Compound	Space group	Method	Result
Sr4Ca4Si3Ge	I4mm	DFT-r2SCAN	volume of the unit cell (24 atoms) 755.1 Å³
orthorhombic PtNiGeSi	#31	r2SCAN+rVV10	cell volume 113.2 Å³; number of atoms in the cell 8
monoclinic Mg2NbPb	#12	DFT-HSE06	unit cell volume 161.6 Å³; number of atoms in the cell 8
hexagonal RbSnP	#186	HSEsol	cell volume V 182.1 Å³; number of atoms in the cell 6